Simulation summary

formula  symmetry  functional  result
CoAs  P63/mmc  GGA-PBEsol  volume of the conventional unit cell 53.23 Å³; number of formula units Z 2
Mo₂W₂Ta₃  P1̄  GGA-PBEsol  volume of the conventional unit cell 114.0 Å³; number of atoms in the cell 7